compound  space group  system  functional  remark  result
YAgAu2  Fm-3m  -  r2SCAN  -  nearest neighbours (Ag–Au) 2.97 Å; nearest neighbours (Y–Au) 2.97 Å
InSnBr3  R3c  -  HSE06  -  least vertical distance from the electrons' band to the next, near its edge, in HSE06, up to 5 eV 0.10 eV
Al3SbO7  R3m  -  DD-r2SCANH  -  theoretical band gap 5.07 eV
TiMn2S6  P-3m1  -  mBEEF  -  net magnetic moment 0.66 μB per atom
Ti5AgGa3  P6_3/mcm  -  r2SCAN  -  formation energy -0.38 eV per atom
Co2PtSn4  R-3m  -  r2SCAN  -  states at Fermi level with spin-orbit coupling 0.52 per eV per atom
MgHg2F6  P4_2/mnm  -  r2SCAN  -  mean electron effective mass 0.47 electron masses
Pt3Ga2As  Cmcm  -  r2SCAN  -  states at Fermi level with spin-orbit coupling 0.40 per eV per atom
InAl7N8  Cm  Sn-on-In substitution, in equilibrium with the phases into which the crystal would decompose  r2SCAN with HSE06 band edges  further charges may be stable  formation energy with Fermi level at valence band top (charge +1) -2.21 eV; formation energy with Fermi level at valence band top (charge -1) 6.76 eV
CaSn2O2(PO4)2  Fddd  -  r2SCAN  -  mean Bader basin volume (Ca) 12.8 Å³; mean Bader basin volume (Sn) 10.1 Å³; mean Bader basin volume (P) 2.8 Å³; mean Bader basin volume (O) 14.4 Å³
Cs2LiAlCl6  Fm-3m  -  HSE06  -  lowest optical phonon at the zone centre (negative if imaginary) -52.37 cm⁻¹
zinc-blende GaN  F-43m  O on N's site, in the growth that favours it most  r2SCAN with HSE06 band edges  further charges may be stable  formation energy with Fermi level at valence band top (charge +1) -1.85 eV; formation energy with Fermi level at valence band top (charge 0) 1.12 eV